Formula & Symmetry & Theory & Remark & Result \\
\hline
PdTa₂ & I4/mmm & HSE06 & - & unit cell volume (6 atoms) 100.6 Å³ \\
KGeF₂Cl & P2₁/m & r2SCAN+D3(BJ) & - & unit cell volume 214.1 Å³; number of atoms in the cell 10; volume per atom 21.41 Å³ \\
ordered GaTe₀.₅Se₀.₅ & P3m1 & PBE+D3(BJ) & - & unit cell volume 216.6 Å³; number of atoms in the cell 8 \\
CoAgCu4 & P4mm & PBEsol & - & unit cell volume (Z = 1) 72.73 Å³ \\
In₃Ag₄MgCa₂ & P4̄m2 & r2SCAN & - & unit cell volume 236.6 Å³; number of formula units Z 1; volume per atom 23.66 Å³ \\
W₃Ta₅ & P4/mmm & HSE12 & - & unit cell volume (Z = 1) 137.1 Å³ \\
YCO & C2/m & MACE-MPA-0 (machine-learned potential) & - & unit cell volume 175.6 Å³; number of formula units Z 4 \\
nickel tellurite & Pnma & r2SCAN+U & - & unit cell volume (Z = 4) 234.8 Å³ \\
SbAlNP & R3m & PBEsol & - & unit cell volume (hexagonal axes) 196.8 Å³; number of formula units Z 3 \\
TlMg(SO4)2 & R-3 & r2SCAN & - & unit cell volume (hexagonal axes) 436.7 Å³; number of formula units Z 3 \\
RbHCl₂ & I4/mcm & r2SCAN & - & unit cell volume 420.6 Å³; number of atoms in the cell 16 \\
Cu₆Y₂Sr₂Ba₂O₁₃ & Fmm2 & r2SCAN+U & - & unit cell volume (100 atoms) 1372 Å³; volume per atom 13.72 Å³ \\
Sr2TiNbO6 & I4/m & MS1 & - & unit cell volume 253.7 Å³; number of formula units Z 2 \\
NiCeSi & P6₃/mmc & r2SCAN & - & unit cell volume 111.7 Å³; number of formula units Z 2; volume per atom 18.61 Å³ \\
Al₂Ru₃Nb & Cmmm & PET-OMat-S (machine-learned potential) & - & unit cell volume (12 atoms) 173.5 Å³ \\
Al₁₀Os₂Ca & Cmcm & r2SCAN & - & unit cell volume (Z = 4) 848.1 Å³ \\
SnCa₂S₄ & Pbam & r2SCAN & - & unit cell volume (Z = 2) 320.0 Å³ \\
ordered Sn₀.₂Si₀.₈ & Imm2 & GFN1-xTB (tight binding) & - & unit cell volume (20 atoms) 471.3 Å³; volume per atom 23.56 Å³ \\
NiCo₂FeB₂ & Fmm2 & HSE06 & - & unit cell volume (Z = 4) 217.8 Å³; volume per atom 9.073 Å³ \\
KBaIr2Ge6 & P4mm & r2SCAN & - & unit cell volume (10 atoms) 209.5 Å³ \\
AlGa₃AsSb₂P & Pm & AM05 & - & unit cell volume 199.3 Å³; number of formula units Z 1 \\
In2AlAs3 & P3m1 & PBEsol & - & unit cell volume 158.0 Å³; number of atoms in the cell 6 \\
CdTl2SnSb4 & Cm & PBEsol & - & unit cell volume (Z = 2) 568.2 Å³ \\
Ga₂Mn₄VTa & I4/mmm & r2SCAN & doubtful & unit cell volume (16 atoms) 226.4 Å³ \\
Sn₂Pd₄MgY & R3̄m & r2SCAN & - & unit cell volume (hexagonal axes) 434.9 Å³; number of formula units Z 3 \\
TeOF₂ & P2₁ & r2SCAN & - & unit cell volume 245.6 Å³; number of atoms in the cell 16; volume per atom 15.35 Å³ \\
Pb2TiSnO6 & Fm-3m & PBE & - & unit cell volume 530.4 Å³; number of atoms in the cell 40 \\
BiLiO₂ & P6₃/mmc & PBEsol & - & unit cell volume (Z = 2) 134.1 Å³ \\
AlAg₂Sc₂ & Cmmm & PET-OMAD-S (machine-learned potential) & - & unit cell volume 187.1 Å³; number of atoms in the cell 10; volume per atom 18.71 Å³ \\
MgNi2Zn3 & P6/mmm & r2SCAN & - & unit cell volume 256.7 Å³; number of formula units Z 3 \\
barite-type barium chromate & - & BLYP & - & unit cell volume (24 atoms) 403.4 Å³; volume per atom 16.81 Å³ \\
Co₂Fe₃Mn₃Zr₄ & Amm2 & r2SCAN & - & unit cell volume 366.7 Å³; number of atoms in the cell 24; volume per atom 15.28 Å³ \\